DFT results

r2SCAN run on kesterite ZnAg₂GeS₄, self-trapped electron polaron (remark: no self-trapped carrier was found) finished: energy gain upon self-trapping = 0.00 eV
vdW-DF-C09 run on YHBr2 (P63/mmc) finished: minimum optical phonon frequency ω_min at the Γ point (imaginary modes negative) = 23.98 cm-1
r2SCAN run on Sr₄Nb₃O₁₄P (P1, No. 1) finished: electron effective mass me* along the a direction = 0.94 m_e, electron effective mass perpendicular to the ac plane = 42 m_e
PBEsol run on In₂SbBi (I4̄2d, No. 122) finished: atomic volume = 36 Å³ per atom
r2SCAN with spin–orbit coupling run on RbPt2S3 (R-3m), holes (remark: The undoped crystal's own electrons and holes change the coefficient by 10 μV/K or more up to 10¹⁸ per cm³ at 900 K, and the second set's often at heavier doping and lower temperature too. Those values hang on the gap, and on giving electrons and holes the same relaxation time. r2SCAN usually makes a gap too narrow. HSE06 gives these bands a gap of 2.07 eV) finished: Seebeck coefficient at 600 K and a carrier concentration of 1e+18 cm⁻³ = 760 uV/K, Seebeck coefficient at 600 K and a carrier concentration of 1e+19 cm⁻³ = 562 uV/K, Seebeck coefficient at 600 K and a carrier concentration of 1e+20 cm⁻³ = 364 uV/K, Seebeck coefficient at 600 K and a carrier concentration of 1e+21 cm⁻³ = 168 uV/K
PBEsol+DMFT run on NbB (I4₁/amd, No. 141), at 10 GPa finished: largest local d moment surviving at long times in the paramagnet = 0.052 Bohr magnetons, max. instantaneous d moment = 1.681 Bohr magnetons, mass enhancement m*/m = 1.064
r2SCAN run on PdNi₈ (I4/mmm, No. 139) finished: zz component of the Pd electric-field-gradient tensor in its principal axis system = 0.66 ×10²¹ V/m², EFG asymmetry (Pd) = 0.00, size of the Pd NMR quadrupolar coupling CQ = 10.6 MHz, highest NQR transition frequency for Pd = 3.17 MHz
PBEsol run on NiSn₃N (Cmcm, No. 63) finished: compression modulus = 103 GPa
r2SCAN run on beta-OsP₄ finished: elastic constant C24 = 1.5 GPa, elastic constant C25 = 6.3 GPa, elastic constant C26 = -18.4 GPa, elastic constant C34 = 8.9 GPa, elastic constant C35 = -1.1 GPa, elastic constant C36 = 23.5 GPa
r2SCAN+U run on CrCoB₂O₆ (C2/c, No. 15) finished: maximum on-site magnetic moment = 2.41 Bohr magnetons, volume magnetization μ0M = 0.00 T, energy of the lowest non-ferromagnetic order relative to the ferromagnetic state = -3 meV per magnetic atom
r2SCAN run on SrSiH (R3̄m, No. 166) finished: L* = 63, CIELAB a* = -3, colour coordinate b* = 1, CIELAB chroma C* = 3
r2SCAN run on ZnSc (Pnma, No. 62) finished: volume magnetization μ0M = 0.039 T, spin polarization of the density of states at the Fermi level = 25 %